First-principles data

## Ti4Rh2N (space group Fd-3m, cubic)
r2SCAN results
average Bader volume of Ti: 10.0 Å³
average Bader volume of Rh: 22.3 Å³
average Bader volume of N: 11.8 Å³

## TiV4W3 (space group P4/mmm, tetragonal)
r2SCAN results
heat of formation: -0.04 eV/atom

## low clinoenstatite MgSiO3, Li_Mg center, site 4e at 0.24 0.01 0.46
HSE06 results
remark: further charges may be stable
no-phonon line energy for electron trapping by the defect in charge state 0: 5.69 eV
reorganisation energy λ for electron capture by a centre of charge 0: 1.47 eV
average vibrational quantum for electron capture by a centre of charge 0: 85 meV
lower limit on the Huang–Rhys factor for electron capture by a center of charge 0: 17.3
classical barrier height Eb for radiationless electron capture at defect charge 0: 3.03 eV
PL peak position for radiative electron capture by the 0 charge state: 4.22 eV

## MgBe2ZnSe3S (space group Cm)
PET-OMat-S (machine-learned potential) results
heat of formation: -0.88 eV/atom